r2SCAN meta-GGA run on Mn4Rh4Pt5 (I4/m) finished: energy above hull = 69 meV/atom, cohesive energy = 5.27 eV/atom, states at Fermi level = 0.85 per eV per atom, unenhanced Sommerfeld coefficient = 25.9 mJ/(mol K²), density = 14.23 g/cm³, formation energy with spin-orbit coupling = -0.412 eV/atom
r2SCAN meta-GGA run on Rh₂CaSb₂ (P4/nmm) finished: energy above hull = 44 meV/atom, cohesive energy = 4.35 eV/atom, states at Fermi level = 0.51 per eV per atom, unenhanced Sommerfeld coefficient = 6.00 mJ/(mol K²), density = 7.63 g/cm³, formation energy with spin-orbit coupling = -0.731 eV/atom
r²SCAN+U run on Ta₃CrBa₄O₁₂ (Im-3m) finished: energy above hull = 65 meV/atom, states at Fermi level = 0.18 per eV per atom, unenhanced Sommerfeld coefficient = 8.4 mJ/(mol K²), density = 8.25 g/cm³, formation energy with spin-orbit coupling = -3.189 eV/atom
r2SCAN meta-GGA run on Ga₂Mg₂Ca (C2/m) finished: energy above hull = 51 meV/atom, cohesive energy = 2.55 eV/atom, states at Fermi level = 0.39 per eV per atom, unenhanced Sommerfeld coefficient = 4.60 mJ/(mol K²), density = 3.24 g/cm³
r2SCAN meta-GGA run on Pd₆MgTe₂ (P-62m) finished: energy above hull = 103 meV/atom, cohesive energy = 3.78 eV/atom, states at Fermi level = 0.40 per eV per atom, unenhanced Sommerfeld coefficient = 8.55 mJ/(mol K²), density = 9.82 g/cm³, formation energy with spin-orbit coupling = -0.346 eV/atom
r2SCAN meta-GGA run on Zn₅PdCa₆ (Cmmm) finished: energy above hull = 55 meV/atom, cohesive energy = 2.29 eV/atom, states at Fermi level = 0.67 per eV per atom, unenhanced Sommerfeld coefficient = 19.0 mJ/(mol K²), density = 3.91 g/cm³
r2SCAN meta-GGA run on Al₉Y₂La (R-3m) finished: energy above hull = 28 meV/atom, cohesive energy = 4.15 eV/atom, states at Fermi level = 0.44 per eV per atom, unenhanced Sommerfeld coefficient = 12.4 mJ/(mol K²), density = 3.88 g/cm³
r2SCAN meta-GGA run on SnAlAu (C2/m) finished: energy above hull = 112 meV/atom, cohesive energy = 3.60 eV/atom, states at Fermi level = 0.29 per eV per atom, unenhanced Sommerfeld coefficient = 2.04 mJ/(mol K²), density = 9.19 g/cm³, formation energy with spin-orbit coupling = -0.200 eV/atom
r2SCAN meta-GGA run on UFeGeN (P4/nmm) finished: energy above hull = 14 meV/atom, cohesive energy = 5.53 eV/atom, states at Fermi level = 0.80 per eV per atom, unenhanced Sommerfeld coefficient = 7.52 mJ/(mol K²), density = 10.09 g/cm³, formation energy with spin-orbit coupling = -0.869 eV/atom
r2SCAN meta-GGA run on Ca2Ag3Sn4 (Fmmm) finished: energy above hull = 130 meV/atom, cohesive energy = 3.12 eV/atom, states at Fermi level = 0.39 per eV per atom, unenhanced Sommerfeld coefficient = 8.28 mJ/(mol K²), density = 6.68 g/cm³, formation energy with spin-orbit coupling = -0.246 eV/atom
r2SCAN meta-GGA run on Au₃PtSr₃ (C2/m) finished: energy above hull = 32 meV/atom, cohesive energy = 3.86 eV/atom, states at Fermi level = 0.37 per eV per atom, unenhanced Sommerfeld coefficient = 6.09 mJ/(mol K²), density = 9.04 g/cm³, formation energy with spin-orbit coupling = -0.794 eV/atom
r2SCAN meta-GGA run on TaMoFe (P4/nmm) finished: energy above hull = 56 meV/atom, cohesive energy = 6.17 eV/atom, states at Fermi level = 0.53 per eV per atom, unenhanced Sommerfeld coefficient = 3.72 mJ/(mol K²), density = 12.25 g/cm³, formation energy with spin-orbit coupling = -0.088 eV/atom